DFT results

PET-OMat-S (machine-learned potential) predicts that ScVO<sub>4</sub> in No. 13 has a cell volume of 130.9 Å³ and a number of formula units Z of 2. LDA gives V<sub>3</sub>CN<sub>2</sub> in No. 155 a cell volume (hexagonal axes, Z = 3) of 151.0 Å³. TPSS gives MnPd<sub>2</sub>In in No. 225 a cell volume (16 atoms) of 257.1 Å³ and a volume per atom of 16.07 Å³. PBEsol predicts that Nb<sub>2</sub>MoGe<sub>6</sub> in No. 21 has a cell volume (Z = 2) of 279.6 Å³. PET-OMat-S (machine-learned potential) gives VW<sub>4</sub>Si<sub>10</sub> in No. 139 a cell volume (Z = 2) of 405.8 Å³. PET-OMAD-S (machine-learned potential) predicts that VTa<sub>2</sub>NbN<sub>4</sub> in No. 156 has a cell volume (8 atoms) of 97.63 Å³. r2SCAN gives W<sub>2</sub>Co<sub>4</sub>CuNi in No. 129 a cell volume of 185.0 Å³ and a number of formula units Z of 2. rigid-ion Morse (force field) predicts that ZnSnO<sub>3</sub> in No. 155 has a cell volume (hexagonal axes) of 334.3 Å³ and a number of formula units Z of 6.